crystal & symmetry & system & method & remark & result & experimental value \\
\hline
MnPd2Zn & I4/mmm & - & DFT (r2SCAN) & - & bulk modulus 151 GPa & - \\
Nb5SiB4 & Pmmn & - & DFT (PBE) & - & volume 12.3 Å³ per atom & - \\
Sn2Bi2Se5 & P-3m1 & - & r²SCAN+rVV10 & - & density 6.90 g/cm³; energy above competing phases 18 meV/atom; cohesive energy 3.28 eV/atom & Sn2Bi2Se5 (orthorhombic): density 6.7046 g/cm³ (calculated from X-ray cell) \\
Cs3H3S & Pmm2 & - & the Bethe-Salpeter equation (on r²SCAN's bands) & - & binding energy of the lowest singlet exciton by the Bethe-Salpeter equation 0.949 eV; height of the first bright exciton above the lowest singlet 27 meV; separation of the lowest singlet from the first that isn't dark 27 meV; total oscillator strength of the first bright exciton 0.46 per nm³; best-polarised oscillator strength of the first bright exciton 1.4 per nm³; height of the lowest singlet exciton above the lowest triplet 307.9 meV & - \\
alpha′-InAg3 & - & - & DFT (PBE) & - & Poisson's ratio (Hill average) 0.382; longitudinal speed of sound in a polycrystal 3.341 km/s; transverse speed of sound in a polycrystal 1.461 km/s; elastic Debye temperature 184.2 K & - \\
AgCsBr2 & Cmcm & - & DFT (r2SCAN) & without LO-TO splitting & top optical phonon 149 cm⁻¹ & - \\
YC6 & Pm-3m & - & DFT (r2SCAN) & - & energy of formation 2.08 eV per atom & - \\
KGeP & P6_3mc & - & r²SCAN+rVV10 & - & density 3.19 g/cm³; energy above competing phases 22 meV/atom; cohesive energy 3.23 eV/atom & - \\
ordered Mg0.5Zn0.5Te & P-4m2 & under biaxial strain of +1% in the (001) plane & DFT (PBEsol) & - & lowest optical phonon at the zone centre (negative if imaginary) 55.30 cm⁻¹; mean lattice thermal conductivity at 300 K 9.340 W/(m K); lattice thermal conductivity across the c axis at 300 K 9.986 W/(m K); lattice thermal conductivity along the c axis at 300 K 8.048 W/(m K); mean lattice thermal conductivity at 300 K with a single isotope of each element 9.646 W/(m K) & - \\
BiY4As3 & Pm-3m & - & DFT (PBEsol) & - & bulk modulus 75 GPa & - \\
Li2NaP & Fm-3m & - & DFT (PBEsol) & without LO-TO splitting & top optical phonon 350 cm⁻¹ & - \\
Pd3Pt/Ag/Pd(111) at −0.5% strain, 0 °C & - & - & PBE & - & d-band centre -1.73 eV; lowest exchange energy with the second layer 0.21 eV; CO adsorption energy -1.82 eV; CO coverage 0.50 ML & - \\